[MACE-MPA-0 (machine-learned potential)] tetragonal Ti4N2O5 [I4cm]: unit-cell volume (Z = 8) = 878.0 Å³
[DFT (r2SCAN)] monoclinic KCuTiSe3 [P21/m]: cell volume (Z = 2) = 281.4 Å³
[RPBE+D3] orthorhombic NaO4Cl [Cmcm]: cell volume (24 atoms) = 344.3 Å³
[BEEF-vdW] Pt2Se3 [R-3m]: unit cell volume (hexagonal axes) = 656.0 Å³, number of atoms in the cell = 30
[r2SCAN+rVV10] rhombohedral Au2Ag3 [R-3m]: unit cell volume (hexagonal axes, 15 atoms) = 255.1 Å³
[PBE0] Hg3ZnSe2Te2 [Amm2]: volume of the unit cell = 488.3 Å³, number of formula units Z = 2
[DFT (r2SCAN)] monoclinic Ru2GeSi [P21]: unit cell volume = 109.3 Å³, number of formula units Z = 2, volume per atom = 13.66 Å³
[DFT-LDA] tetragonal MnFePtNi [P4mm] (remark: doubtful: it relaxed to a cell whose proportions differ from the given one's by over 8%): cell volume = 46.46 Å³, number of formula units Z = 1
[PET-OMat-S (machine-learned potential)] orthorhombic ZnCuGaAl [Cmme] (remark: doubtful: it relaxed to a cell whose proportions differ from the given one's by over 8%): volume of the unit cell (16 atoms) = 240.7 Å³
[DFT (r2SCAN)] trigonal ScNb2Ru3 [P-3m1]: unit cell volume (6 atoms) = 94.98 Å³
[hybrid DFT (HSE06)] cubic Bi2Pb2O7 [Fd-3m]: unit cell volume (Z = 8) = 1281 Å³
[r2SCAN+rVV10] Cs3AuPb2Ge2 [Pmmn]: volume of the conventional unit cell (16 atoms) = 621.0 Å³
[DFT (PBEsol)] trigonal AlAgCu2 [P-3m1]: unit cell volume = 54.94 Å³, number of atoms in the cell = 4, volume per atom = 13.73 Å³
[DFT (PBE)] rutile stannic oxide [P42/mnm]: volume of the conventional unit cell (6 atoms) = 74.92 Å³
[DFT (PBE)] InSe [P63/mmc]: cell volume V = 104.7 Å³, number of formula units Z = 2
[AM05] tetragonal diindium pentatelluride [I4/m]: volume of the unit cell (14 atoms) = 483.4 Å³, volume per atom = 34.53 Å³
[DFT (r2SCAN)] triclinic Be7NiAl8Si8N24 [P1]: unit cell volume (48 atoms) = 440.2 Å³
[GFN1-xTB (tight binding)] trigonal W2ZrS6 [P3m1]: unit-cell volume (9 atoms) = 164.3 Å³
[DFT (r2SCAN)] orthorhombic ScCo2B2 [Imm2]: cell volume (10 atoms) = 102.1 Å³
[DFT (PBEsol)] monoclinic In4Al2AsSb5 [C2]: conventional cell volume (24 atoms) = 756.0 Å³
[DFT (r2SCAN)] hexagonal HfZrC2 [P-6m2]: volume of the unit cell (16 atoms) = 204.0 Å³
[DFT (r2SCAN)] cubic Pd7Te4 [P-43m]: volume of the conventional unit cell = 235.5 Å³, number of formula units Z = 1
[DFT (r2SCAN)] tetragonal NdRuSiH [P4/nmm]: cell volume = 129.8 Å³, number of formula units Z = 2
[DFT (PBE)] rhombohedral PbAl2HfO6 [R32]: conventional cell volume (hexagonal axes, 30 atoms) = 321.8 Å³